Calculated properties

When Nd2NF3 [C2/m] is calculated with r2SCAN meta-GGA, the shortest Nd–N bond length is 2.33 angstrom and the shortest Nd–F bond length is 2.38 angstrom.
We ran r2SCAN meta-GGA on KBa₂SrTi₂Ta₂O₁₂ [P4̄m2] and found that its RMS Fermi velocity vF,rms is 3.88 10⁵ m/s, its a-axis plasma energy ħω_p is 2.51 eV, its b-axis plasma energy ħω_p is 2.51 eV and its c-axis plasma energy ħω_p is 2.50 eV.
As measured, FeF2 (rutile, P42/mnm) has a bulk modulus of 100 GPa (single crystal, 298 K, isothermal, high-pressure X-ray diffraction). We ran r2SCAN+U on FeF2 [C2/m] and found that its slope of Eg versus pressure is 17.3 meV/GPa, its theoretical hydrostatic deformation potential of the gap (dE_g/dlnV) is -0.64 eV, its relative change in magnetic moment per unit volumetric strain, (dM/M)/(dV/V) is 0.02 and its bulk modulus (K) is 37.1 GPa.
When Sc₃Pd₄Si₄ (scandium palladium silicide) [Immm] is calculated with r2SCAN meta-GGA, the mean Bader charge on scandium atoms is 1.61 e, the mean Bader charge on palladium atoms is -0.94 e and the mean Bader charge on silicon atoms is -0.27 e.
When LuMoO₄ (lutetium molybdenum oxide) [C2/c] is calculated with r2SCAN+U, the B0 is 175 GPa.
We ran DFT (PBEsol) on CdSiCl₆ [R3̄] and found that its stiffness matrix element C33 is 74.04 GPa, its stiffness matrix element C44 is 19.78 GPa, its Hill-averaged Poisson ratio is 0.268, its longitudinal wave velocity of the polycrystalline aggregate is 4.064 km/s, its transverse elastic wave velocity in the polycrystal is 2.289 km/s and its ΘD (elastic) is 271.8 K.
We ran SCAN+rVV10 on CaPb₂Te₃ (calcium lead telluride) [P3̄m1] and found that its effective mass of electrons is 0.18 m₀.
When NdCoH₆ (neodymium cobalt hydride) [R3̄m] is calculated with r2SCAN meta-GGA, the effective mass of electrons is 0.67 m₀.